{"formula": "MnRh", "sg": "Pm-3m", "xc": "GGA-PBE", "cell volume (2 atoms) [Å³]": 28.12, "volume per atom [Å³]": 14.06}
{"formula": "Au4PCl", "sg": "P-1", "xc": "r2SCAN+rVV10", "cell volume [Å³]": 954.7, "number of formula units Z": 8}
{"formula": "Sr4AuCd3", "sg": "Pmm2", "xc": "r2SCAN meta-GGA", "cell volume [Å³]": 271.4, "number of atoms in the cell": 8}
{"formula": "trigonal As2 Ga3 N1", "sg": "P3m1, no. 156", "xc": "PET-OMat-S (machine-learned potential)", "cell volume [Å³]": 235.1, "number of formula units Z": 2}
{"formula": "trigonal Ga2 S1 Se1", "sg": "P-3m1, no. 164", "xc": "CHGNet 0.3.0+D3(BJ) (machine-learned potential)", "cell volume [Å³]": 178.5, "number of atoms in the cell": 8}
{"formula": "Li2TaNbO6", "sg": "R3", "xc": "SevenNet-l3i5 (machine-learned potential)", "cell volume (hexagonal axes, 30 atoms) [Å³]": 330.4}
{"formula": "W6NiGa", "sg": "Pm-3", "xc": "PET-MAD-S 1.6 (machine-learned potential)", "cell volume [Å³]": 120.4, "number of formula units Z": 1}
{"formula": "hexagonal Al3 Ru1 Ta2", "sg": "P6_3/mmc, no. 194", "xc": "SevenNet-0 (machine-learned potential)", "cell volume (Z = 2) [Å³]": 187.5}
{"formula": "orthorhombic Al1 Ga1 N2", "sg": "Pmc2_1, no. 26", "xc": "r2SCAN meta-GGA", "cell volume (8 atoms) [Å³]": 87.25, "volume per atom [Å³]": 10.91}
{"formula": "orthorhombic C1 Sr3", "sg": "Cmme, no. 67", "xc": "GGA-PBEsol", "cell volume [Å³]": 552.7, "number of atoms in the cell": 16}
{"formula": "tetragonal Al1 Ca2 Ga1 O2 Y4", "sg": "I4/mmm, no. 139", "xc": "GGA-PBEsol", "cell volume [Å³]": 408.7, "number of formula units Z": 2, "volume per atom [Å³]": 20.44}
{"formula": "orthorhombic Sn1 V3", "sg": "Cmcm, no. 63", "xc": "r2SCAN meta-GGA", "cell volume [Å³]": 250.6, "number of formula units Z": 4}
{"formula": "tetragonal Mn1 Nb2 W1", "sg": "P4/mmm, no. 123", "xc": "r2SCAN meta-GGA", "cell volume [Å³]": 65.00, "number of atoms in the cell": 4, "volume per atom [Å³]": 16.25}
{"formula": "alpha-titanium nitride bromide", "sg": "Pmmn, no. 59", "xc": "DFT-LDA", "cell volume (Z = 2) [Å³]": 103.9}
{"formula": "monoclinic C1 Cr2 N1 Nb2", "sg": "P2_1/m, no. 11", "xc": "MACE-MPA-0 (machine-learned potential)", "cell volume [Å³]": 138.4, "number of atoms in the cell": 12}
{"formula": "trigonal Al1 In1 P2", "sg": "P3m1, no. 156", "xc": "PET-OMat-S+D3(BJ) (machine-learned potential)", "cell volume (4 atoms) [Å³]": 91.05, "volume per atom [Å³]": 22.76}